Calculated properties

CaIrZn (Imma)
functional: PBEsol
cell volume V (Z = 4): 209.8 Å³

WHfSiGe3 (C2)
functional: PBEsol
unit-cell volume: 188.6 Å³
number of atoms in the cell: 12
volume per atom: 15.71 Å³

PbSiGe2 (Amm2)
functional: r2SCAN
cell volume (Z = 4): 417.4 Å³

L10 titanium aluminide
functional: PBEsol
unit cell volume (Z = 1): 31.50 Å³